Calculations on LiBeSbO4 in Pnma, #62 with r2SCAN+rVV10 yield a cell volume V (Z = 4) of 262.1 Å³ and a volume per atom of 9.360 Å³.